First-principles data

TlGe3SbTe5 (R3m), neutral tellurium vacancy (V_Te) by r2SCAN+rVV10 => net magnetic moment of the vacancy supercell relative to the pristine supercell 0.00 μB
ScZrTi2N4 (P2/m) by r²SCAN => magnitude of CQ(Zr) 3.40 MHz, frequency of the uppermost Zr NQR line 0.949 MHz
Cs2PuBr4Cl2 (C2/m) by HSE => theoretical VBM–CBM gap 2.30 eV
Ag6CrSiO8 (I41/amd) by r2SCAN + spin-orbit coupling (remark: The undoped crystal's own electrons and holes change the coefficient by 10 μV/K or more up to 10²⁰ per cm³ at 300 K, up to 10²⁰ at 600 K and up to 10²¹ at 900 K, and the second set's often at heavier doping and lower temperature too. Those values, of which some even have their sign reversed, hang on the gap, and on giving electrons and holes the same relaxation time. r2SCAN can close a real gap. HSE06 gives these bands a gap of 0.68 eV) => Seebeck coefficient at zero doping and T = 300 K -28 μV/K, Seebeck coefficient at zero doping and T = 600 K -44 μV/K, Seebeck coefficient at zero doping and T = 900 K -65 μV/K
BiInO3 (Pnma) by r²SCAN => theoretical density 8.99 g/cm^3, energy above the convex hull of competing phases 36 meV per atom, atomization energy per atom 4.17 eV per atom
TlPbBr2Cl (Cmcm) by r2SCAN+rVV10 shifted to the HSE06 gap => refractive index at 589 nm for light polarized along a 2.37, RI at 589 nm (along b) 2.30, refractive index along the c axis at 589 nm 2.23
LuNi2Si2 (I4/mmm), -2% uniaxial strain parallel to [100] by HSE03+SOC => theoretical VBM–CBM gap 0.00 eV
DyPd2Ge (Pnma) by r²SCAN => absorption cross section per unit volume of a small sphere in water from 400 to 700 nm 16 μm²/μm³, absorption cross section per unit volume of a small sphere in water from 700 to 1350 nm 4.8 μm²/μm³
MgZn5STe5 (Pm) by r²SCAN => ΔHf -0.69 eV per atom
Cu5GaGe (Cmcm) by r²SCAN => volume per atom 13.1 Å³ per atom
Pt2Ta9S6 (P-62m) by r²SCAN => K0 142 GPa
SrOsO3 (C2/m), 189Os Mössbauer parameters by r²SCAN => isomer shift δ at the Os site referred to the iridium-189 source -1.47 mm/s
BaGeSiS4 (P2_1/m), germanium vacancy (V_Ge) by HSE => (+2/0) defect level above the top of the valence band 0.78 eV, (+2/0) defect level below the bottom of the conduction band 2.62 eV, (0/-2) defect level above the top of the valence band 1.36 eV, (0/-2) defect level below the bottom of the conduction band 2.04 eV
YScZn2 (Fm-3m) by r²SCAN => electronic DOS at the Fermi energy 0.85 per eV per atom
β-K2Te2 by r2SCAN + spin-orbit coupling (remark: The undoped crystal's own electrons and holes change the coefficient by 10 μV/K or more up to 10¹⁹ per cm³ at 900 K, and the second set's often at heavier doping and lower temperature too. Those values hang on the gap, and on giving electrons and holes the same relaxation time. r2SCAN usually makes a gap too narrow. HSE06 gives these bands a gap of 1.19 eV) => Seebeck coefficient at zero doping and T = 600 K -220 μV/K
TlBiCu2Cl6 (R-3) by r2SCAN+rVV10 shifted to the HSE06 gap => static refractive index n(0) 2.03, ε∞ 4.11, refractive index n (λ = 589 nm) 2.13, optical birefringence (λ → ∞) 0.163, Δn(589 nm) 0.206, νd 12